Computed values

r²SCAN predicts that orthorhombic TiNbRu3Ga [Amm2] (under uniaxial strain of -3% in the [001] direction) has a d_max from Nb to its first coordination shell of 3.142 Å and an average lateral strain of 0.986 %.